First-principles data

1. monoclinic SnSiO4 (space group #5): SevenNet-0 (machine-learned potential) unit-cell volume 461.6 Å³, number of formula units Z 4, volume per atom 19.23 Å³
2. orthorhombic LaNdPt2InSnGe2 (space group #71): r²SCAN unit-cell volume (Z = 4) 720.0 Å³
3. orthorhombic Ta4GeSi7 (space group #44): PBEsol unit-cell volume 350.5 Å³, number of formula units Z 2
4. matlockite-type strontium chlorofluoride (space group #129): r2SCAN+rVV10 unit-cell volume (Z = 2) 116.6 Å³, volume per atom 19.44 Å³
5. hexagonal scandium aluminate (ScAlO3) (space group #185): HSE06 unit-cell volume (Z = 6) 306.3 Å³
6. monoclinic SrHg2O2Cl2 (space group #14): r²SCAN unit-cell volume 577.6 Å³, number of formula units Z 4, volume per atom 20.63 Å³
7. chalcopyrite zinc germanium arsenide: PBEsol unit-cell volume (16 atoms) 358.9 Å³
8. wurtzite Si0.5Ge0.5: SevenNet-l3i5 (machine-learned potential) unit-cell volume 87.68 Å³, number of atoms in the cell 4
9. OsGe2 (space group C2/m): vdW-DF3-opt2 unit-cell volume 190.1 Å³, number of formula units Z 4, volume per atom 15.84 Å³
10. triclinic K2(NH3)H2 (space group #2): PBE unit-cell volume (16 atoms) 256.8 Å³
11. orthorhombic Ta2Mo3B4 (space group #71): PBE unit-cell volume (Z = 2) 206.3 Å³
12. FeGeTe3 (space group Pca21): r2SCAN+rVV10 unit-cell volume 494.2 Å³, number of formula units Z 4
13. hexagonal TiZnGe (space group #187): PBEsol unit-cell volume 44.59 Å³, number of formula units Z 1, volume per atom 14.86 Å³
14. NbS4I (space group C2/c): r2SCAN+rVV10 unit-cell volume (Z = 4) 619.7 Å³
15. hexagonal platinum monoboride (PtB) (space group #194): HSE06 unit-cell volume 43.51 Å³, number of formula units Z 2
16. CsCl-type GdZn: r²SCAN unit-cell volume 46.02 Å³, number of atoms in the cell 2, volume per atom 23.01 Å³
17. monoclinic MnScCl6 (space group #5): r2SCAN+U+rVV10 unit-cell volume (Z = 2) 389.9 Å³, volume per atom 24.37 Å³
18. trigonal Ga2AlSb3 (space group #156): PBE unit-cell volume 179.7 Å³, number of atoms in the cell 6
19. Cs2Ca2PAs (space group P4mm): HSE06 unit-cell volume (6 atoms) 217.2 Å³
20. Pt5AlSb (space group P4/mmm): r²SCAN unit-cell volume 116.8 Å³, number of atoms in the cell 7
21. orthorhombic iron monoboride (FeB) (space group #63): HISS (remark: doubtful) unit-cell volume (8 atoms) 70.53 Å³
22. cuprite (copper(I) oxide): LDA unit-cell volume (Z = 2) 72.33 Å³
23. monoclinic WMo6 (space group #12): PBEsol unit-cell volume (Z = 2) 215.8 Å³, volume per atom 15.41 Å³
24. tetragonal Zr8CuRuRh2 (space group #139): PET-MAD-S 1.6 (machine-learned potential) unit-cell volume (24 atoms) 465.0 Å³
25. trigonal LiHgB2C2 (space group #164): MACE-MPA-0 (machine-learned potential) (remark: doubtful: it relaxed to a cell whose proportions differ from the given one's by over 8%) unit-cell volume (6 atoms) 71.17 Å³
26. orthorhombic IrZnGa (space group #43): PBEsol unit-cell volume (Z = 8) 331.0 Å³
27. tetragonal TaBiO5 (space group #85): r2SCAN+D3(BJ) unit-cell volume (Z = 2) 189.7 Å³, volume per atom 13.55 Å³
28. tetragonal CdSnSSe (space group #123): SevenNet-0 (machine-learned potential) unit-cell volume 97.33 Å³, number of formula units Z 1
29. tetragonal ScTa4C5 (space group #87): PBE unit-cell volume (Z = 2) 226.4 Å³
30. tetragonal Fe2AlSi (space group #123): HSE06 unit-cell volume (4 atoms) 42.41 Å³
31. NbS (space group P-6m2): rev-vdW-DF2 unit-cell volume (2 atoms) 31.48 Å³
32. monoclinic Cd2SbBr2 (space group #4): r²SCAN unit-cell volume (20 atoms) 643.8 Å³, volume per atom 32.19 Å³